r²SCAN run on SnZn7Pt48Ni7Ca (F-43m) finished: unit cell volume (Z = 4) = 3796 Å³